GePd (P2_13, #198) by PBEsol → cell volume V 123.1 Å³, number of formula units Z 4
Cu3Pt (Cmmm, #65) by PBEsol → volume of the conventional unit cell (Z = 2) 99.56 Å³
NiPdPt2V2 (Pmm2, #25) by HSE12 → conventional cell volume (6 atoms) 80.14 Å³
GaGe3Sr3 (C2/m, #12) by r2SCAN+rVV10 → volume of the unit cell (Z = 4) 739.5 Å³, volume per atom 26.41 Å³
MgSe3Zn2 (Imm2, #44) by LDA → volume of the conventional unit cell 275.1 Å³, number of atoms in the cell 12
H2Pr (Fm-3m, #225) by B3LYP → unit cell volume (12 atoms) 175.9 Å³
HgMoZr2 (P4/mmm, #123) by PET-OMat-S (machine-learned potential) → cell volume (Z = 1) 81.79 Å³, volume per atom 20.45 Å³
Ni5TlP (P4/mmm) by SevenNet-l3i5 (machine-learned potential) → unit cell volume 89.83 Å³, number of formula units Z 1
PdPtTa8 (P-1, #2) by HSE06 → unit cell volume (10 atoms) 174.1 Å³, volume per atom 17.41 Å³
CNbTa (P3m1, #156) by WC → unit cell volume (Z = 1) 41.29 Å³
GeTeTh (Pnma, #62) by r2SCAN → unit cell volume (12 atoms) 332.0 Å³
ordered InP0.2Sb0.8 (R3m, #160) by PBEsol → volume of the conventional unit cell (hexagonal axes) 980.9 Å³, number of atoms in the cell 30, volume per atom 32.70 Å³